Calculated properties

r2SCAN gives the lutetium iron silicide LuFe₂Si₂ in Pbcm a conventional cell volume of 278.4 Å³ and a number of atoms in the cell of 20.

GFN1-xTB (tight binding) gives Sn2GeSi in P-4m2 a conventional cell volume of 111.7 Å³ and a number of formula units Z of 1.

LDA gives β-tin silicon in I4₁/amd a volume of the conventional unit cell (4 atoms) of 59.25 Å³ and a volume per atom of 14.81 Å³.

r2SCAN predicts that the barium strontium niobium oxide Ba₃SrNb₂O₉ in P3̄m1 has a unit cell volume (Z = 1) of 235.3 Å³.